Calculated properties

compound; symmetry; method; result
orthorhombic YRu₂CP; Cmcm; r2SCAN; unit cell volume (Z = 4) 291.2 Å³
rhombohedral graphite (C); R-3m; r2SCAN+rVV10; unit cell volume (hexagonal axes, 6 atoms) 52.44 Å³
tetragonal BaSr₂Sn₃O₉; P4/mmm; PBEsol; unit cell volume (Z = 1) 204.4 Å³
orthorhombic SrCaRh₄Sn₄; Cmmm; rev-vdW-DF2; "unit cell volume (20 atoms) 460.0 Å³; volume per atom 23.00 Å³"
In2Co3Ni3C2; P-4m2; PBEsol; unit cell volume (10 atoms) 110.1 Å³
tetragonal Ir₄Rh₅Ni; P4/mmm; r2SCAN; "unit cell volume 136.7 Å³; number of formula units Z 1; volume per atom 13.67 Å³"
tetragonal AgYPo₂; P4/mmm; PET-MAD-S 1.6 (machine-learned potential); "unit cell volume 125.2 Å³; number of formula units Z 1"
rhombohedral ordered RuSn₀.₂₅Ge₀.₇₅; R3; r2SCAN; "unit cell volume (hexagonal axes) 361.4 Å³; number of atoms in the cell 24"